Simulation summary

When rutile SnO2 is calculated with GGA-PBEsol, the volume of the unit cell (6 atoms) is 73.06 Å³ and the volume per atom is 12.18 Å³.

When Mg4P2Se (P4/mmm) is calculated with PET-OMat-S (machine-learned potential), the unit-cell volume is 152.6 Å³ and the number of atoms in the cell is 7.

When K2NiF4-type PbBa2O4 is calculated with LDA, the volume of the unit cell (Z = 2) is 237.9 Å³.

When MgGeTi2O6 (#146) is calculated with GGA-PBE, the unit cell volume (hexagonal axes) is 338.0 Å³, the number of atoms in the cell is 30 and the volume per atom is 11.27 Å³.